We ran r2SCAN+rVV10 on Ba(OH)$_2$·H$_2$O (space group Pmc2$_1$, No. 26) and found that its phonon contribution to the entropy (T = 50 K) is 13.6 J/(mol K), its phonon contribution to the entropy (T = 100 K) is 41.6 J/(mol K), its phonon contribution to the entropy (T = 200 K) is 93.6 J/(mol K), its phonon contribution to the entropy (T = 298 K) is 135.2 J/(mol K), its phonon contribution to the entropy (T = 600 K) is 226.4 J/(mol K) and its phonon contribution to the entropy (T = 1000 K) is 304.8 J/(mol K).
We ran r2SCAN on CuPd$_2$Zr$_2$ (space group P4/mbm, No. 127) and found that its hull distance is 143 meV atom⁻¹, its crystal binding energy relative to isolated atoms is 5.13 eV atom⁻¹, its electronic DOS g(E$_F$) is 0.72 per eV per atom, its γ$_{bare}$ is 8.50 mJ/(mol K²) and its calculated density is 8.43 g/cc.
We ran PBEsol+DMFT on V$_2$TaSi$_6$ (space group C222, No. 21) and found that its electronic specific heat coefficient is 14.634 mJ/(mol K²).
We ran r2SCAN on BiPt$_4$P (space group C2/m, No. 12) and found that its hull distance is 75 meV atom⁻¹, its crystal binding energy relative to isolated atoms is 5.01 eV atom⁻¹, its electronic DOS g(E$_F$) is 0.36 per eV per atom, its γ$_{bare}$ is 5.10 mJ/(mol K²), its calculated density is 16 g/cc and its formation energy E$_f$ calculated with spin–orbit coupling (SOC) is -0.197 eV atom⁻¹.
When ordered Ag$_2$Te$_{0.5}$Se$_{0.5}$ (space group C2/c, No. 15) is calculated with r2SCAN, the hull distance is 49 meV atom⁻¹, the crystal binding energy relative to isolated atoms is 2.78 eV atom⁻¹, the electronic DOS g(E$_F$) is 0.03 per eV per atom, the γ$_{bare}$ is 0.21 mJ/(mol K²), the calculated density is 7.94 g/cc and the formation energy E$_f$ calculated with spin–orbit coupling (SOC) is -0.064 eV atom⁻¹.
When Co$_8$Fe$_2$Nb (space group C2/m, No. 12) is calculated with PBEsol+DMFT, the electronic specific heat coefficient is 130.8 mJ/(mol K²).
We ran r2SCAN on Pd$_3$NiZrHf$_2$As$_4$ (space group Pm, No. 6) and found that its hull distance is 18 meV atom⁻¹, its crystal binding energy relative to isolated atoms is 5.11 eV atom⁻¹, its electronic DOS g(E$_F$) is 0.11 per eV per atom, its γ$_{bare}$ is 2.9 mJ/(mol K²), its calculated density is 9.72 g/cc and its formation energy E$_f$ calculated with spin–orbit coupling (SOC) is -0.848 eV atom⁻¹.
When amorphous Hf57Ba43 oxide is calculated with r2SCAN+rVV10 (remark: a learned potential made the glass), the phonon entropy at 300 K is 3.05 k_B per atom and the zero-point energy is 56.7 meV atom⁻¹.
When a-Fe$_{87}$P$_{13}$ (at.%) is calculated with r2SCAN (remark: a learned potential made the glass), the phonon entropy at 300 K is 3.43 k_B per atom and the zero-point energy is 39.2 meV atom⁻¹.
When Fe$_2$Ba$_2$OSe$_2$F$_2$ (space group I4/mmm, No. 139) is calculated with r2SCAN, the phonon contribution to the entropy (T = 50 K) is 32.4 J/(mol K), the phonon contribution to the entropy (T = 100 K) is 104.4 J/(mol K), the phonon contribution to the entropy (T = 200 K) is 223.2 J/(mol K), the phonon contribution to the entropy (T = 298 K) is 304.2 J/(mol K), the phonon contribution to the entropy (T = 600 K) is 455.4 J/(mol K) and the phonon contribution to the entropy (T = 1000 K) is 568.8 J/(mol K).
We ran PBEsol+DMFT on Al$_3$Cu$_2$Co (space group P$\bar{3}$m1, No. 164) and found that its electronic specific heat coefficient is 4.758 mJ/(mol K²).
We ran r2SCAN+rVV10 on Ba4SbIBr2 (space group P2/m) and found that its hull distance is 29 meV atom⁻¹, its crystal binding energy relative to isolated atoms is 3.79 eV atom⁻¹, its electronic DOS g(E$_F$) is 0.45 per eV per atom, its γ$_{bare}$ is 8.56 mJ/(mol K²), its calculated density is 5.06 g/cc and its formation energy E$_f$ calculated with spin–orbit coupling (SOC) is -1.767 eV atom⁻¹.
We ran PBEsol+DMFT on PdRh$_2$Ir$_4$Cr (space group P$\bar{4}$m2, No. 115) and found that its electronic specific heat coefficient is 24.304 mJ/(mol K²).
We ran r2SCAN on CoTi$_3$Te (space group P2$_1$/m, No. 11) and found that its hull distance is 125 meV atom⁻¹, its crystal binding energy relative to isolated atoms is 4.60 eV atom⁻¹, its electronic DOS g(E$_F$) is 0.61 per eV per atom, its γ$_{bare}$ is 7.25 mJ/(mol K²), its calculated density is 6.40 g/cc and its formation energy E$_f$ calculated with spin–orbit coupling (SOC) is -0.389 eV atom⁻¹.
We ran r2SCAN on MnTmGe (space group Pnma, No. 62) and found that its hull distance is 0.0 meV atom⁻¹, its electronic DOS g(E$_F$) is 0.56 per eV per atom, its γ$_{bare}$ is 3.99 mJ/(mol K²), its calculated density is 8.57 g/cc and its non-4f contribution to the total magnetic moment is 0.00 μB per formula unit.
When FeGe$_3$ (space group P$\bar{1}$, No. 2) is calculated with r2SCAN, the hull distance is 277 meV atom⁻¹, the crystal binding energy relative to isolated atoms is 3.82 eV atom⁻¹, the electronic DOS g(E$_F$) is 0.24 per eV per atom, the γ$_{bare}$ is 2.28 mJ/(mol K²) and the calculated density is 7.17 g/cc.
We ran r2SCAN+rVV10, harmonic, at constant volume on ordered Mg$_{0.25}$Zn$_{0.75}$Se (space group I$\bar{4}$2m, No. 121) (element: Mg) and found that its harmonic heat capacity C$_V$ at 298 K (r2SCAN) is 46.8 J/(mol K).
When ordered Ta$_{0.5}$Nb$_{0.5}$S$_2$ (space group P2/m, No. 10) is calculated with PBEsol+DMFT, the electronic specific heat coefficient is 3.615 mJ/(mol K²).
When scheelite LuNbO4 (space group I41/a) is calculated with r2SCAN, the constant-volume heat capacity at 50 K is 20.4 J/(mol K), the constant-volume heat capacity at 100 K is 51.0 J/(mol K), the constant-volume heat capacity at 200 K is 91.2 J/(mol K), the constant-volume heat capacity at 298 K is 113.4 J/(mol K), the constant-volume heat capacity at 600 K is 138.0 J/(mol K) and the constant-volume heat capacity at 1000 K is 145.2 J/(mol K).
We ran PBEsol+DMFT at 600 K with a fixed double counting on GaVTi$_2$ (space group F$\bar{4}$3m, No. 216) and found that its magnetic-ion share of the DMFT DOS at the gap edge where that share is smaller (0 if gapless or if a wide band sets the gap) is 0.00 % and its electronic heat capacity coefficient by DMFT is 33.2 mJ/(mol K²).
When SnRh$_6$Mg$_5$ (space group Cmmm, No. 65) is calculated with r2SCAN, the hull distance is 0.0 meV atom⁻¹, the crystal binding energy relative to isolated atoms is 4.28 eV atom⁻¹, the electronic DOS g(E$_F$) is 0.35 per eV per atom, the γ$_{bare}$ is 10.0 mJ/(mol K²), the calculated density is 7.91 g/cc and the formation energy E$_f$ calculated with spin–orbit coupling (SOC) is -0.570 eV atom⁻¹.
When ordered NiTe$_{0.5}$Se$_{0.5}$ (space group Cm, No. 8) is calculated with r2SCAN, the hull distance is 74 meV atom⁻¹, the crystal binding energy relative to isolated atoms is 3.73 eV atom⁻¹, the electronic DOS g(E$_F$) is 0.61 per eV per atom, the γ$_{bare}$ is 2.88 mJ/(mol K²), the calculated density is 6.67 g/cc and the formation energy E$_f$ calculated with spin–orbit coupling (SOC) is -0.195 eV atom⁻¹.
We ran r2SCAN+rVV10 on melt-quenched amorphous Si$_{16}$Te$_{11}$Se$_{73}$ (at.%) (remark: a learned potential made the glass) and found that its phonon entropy at 300 K is 4.91 k_B per atom and its zero-point energy is 30.6 meV atom⁻¹.
When Pt$_4$RuW$_5$ (space group P4/mmm, No. 123) is calculated with r2SCAN, the hull distance is 90 meV atom⁻¹, the crystal binding energy relative to isolated atoms is 7.03 eV atom⁻¹, the electronic DOS g(E$_F$) is 0.56 per eV per atom, the γ$_{bare}$ is 13.3 mJ/(mol K²), the calculated density is 19.71 g/cc and the formation energy E$_f$ calculated with spin–orbit coupling (SOC) is -0.129 eV atom⁻¹.
Measurements on CuSe (P63/mmc) find a cohesive energy of 603 kJ/mol (heats of formation) and a density of 6.122 g/cm³ (klockmannite, 298 K, X-ray density). When klockmannite CuSe (space group P6$_3$/mmc, No. 194) is calculated with r2SCAN, the hull distance is 22 meV atom⁻¹, the crystal binding energy relative to isolated atoms is 3.39 eV atom⁻¹, the electronic DOS g(E$_F$) is 0.29 per eV per atom, the γ$_{bare}$ is 1.36 mJ/(mol K²) and the calculated density is 5.95 g/cc.
We ran r2SCAN on Gd2RhAl3 (space group P63/mmc) and found that its hull distance is 0.0 meV atom⁻¹, its crystal binding energy relative to isolated atoms is 4.79 eV atom⁻¹, its electronic DOS g(E$_F$) is 0.37 per eV per atom, its γ$_{bare}$ is 5.16 mJ/(mol K²) and its calculated density is 7.09 g/cc.
We ran r2SCAN on AgCu (space group Pmmn, No. 59) and found that its frequency of the lowest Γ-point optical mode (negative values denote imaginary frequencies) is 83.99 cm-1, its mean coefficient of linear thermal expansion at T = 300 K is 19.48 10⁻⁶/K, its Grüneisen γ(300 K) is 2.635, its C$_P$(T = 300 K) is 50.82 J/(mol K) and its entropy at 298.15 K is 79.52 J/(mol K).
When Ba4Ir2Ga3 (space group C2/m) is calculated with r2SCAN, the hull distance is 55 meV atom⁻¹, the crystal binding energy relative to isolated atoms is 3.88 eV atom⁻¹, the electronic DOS g(E$_F$) is 0.52 per eV per atom, the γ$_{bare}$ is 11.07 mJ/(mol K²), the calculated density is 7.17 g/cc and the formation energy E$_f$ calculated with spin–orbit coupling (SOC) is -0.438 eV atom⁻¹.
We ran r2SCAN on YZr2Co9 (space group R-3m) and found that its hull distance is 35 meV atom⁻¹, its crystal binding energy relative to isolated atoms is 4.99 eV atom⁻¹, its electronic DOS g(E$_F$) is 1.07 per eV per atom, its γ$_{bare}$ is 30.4 mJ/(mol K²) and its calculated density is 8.07 g/cc.
We ran r2SCAN on Ir$_6$SrSi$_4$ (space group P$\bar{6}$m2, No. 187) and found that its hull distance is 2 meV atom⁻¹, its crystal binding energy relative to isolated atoms is 6.51 eV atom⁻¹, its electronic DOS g(E$_F$) is 0.28 per eV per atom, its γ$_{bare}$ is 7.3 mJ/(mol K²), its calculated density is 13.68 g/cc and its formation energy E$_f$ calculated with spin–orbit coupling (SOC) is -0.738 eV atom⁻¹.
We ran r2SCAN on Yb$_2$CdB$_2$O$_6$ (space group C2/m, No. 12) and found that its hull distance is 240 meV atom⁻¹, its crystal binding energy relative to isolated atoms is 5.77 eV atom⁻¹, its electronic DOS g(E$_F$) is 0.38 per eV per atom, its γ$_{bare}$ is 9.9 mJ/(mol K²), its calculated density is 7.59 g/cc and its formation energy E$_f$ calculated with spin–orbit coupling (SOC) is -2.611 eV atom⁻¹.
Experiment gives Tb (hcp, P63/mmc) a density of 8.23 g/cm³ (297 K). Experiment gives Tb (α′, Cmcm) a Sommerfeld coefficient of 3.71 mJ/(mol K²). We ran r2SCAN on Tb (space group P6$_3$/mmc, No. 194) and found that its electronic DOS g(E$_F$) is 0.97 per eV per atom, its γ$_{bare}$ is 2.28 mJ/(mol K²), its calculated density is 8.16 g/cc and its non-4f contribution to the total magnetic moment is 0.00 μB per formula unit.